Task: estimate the r2SCAN meta-GGA result for Ta$_{7}$Mo [Cmmm].
Answer: interband contribution to ε$_{2}$ at 0.5 eV 81, interband contribution to ε$_{2}$ at 0.75 eV 28, interband contribution to ε$_{2}$ at 1 eV 15, interband contribution to ε$_{2}$ at 1.25 eV 11, interband contribution to ε$_{2}$ at 1.5 eV 10 and interband contribution to ε$_{2}$ at 2 eV 12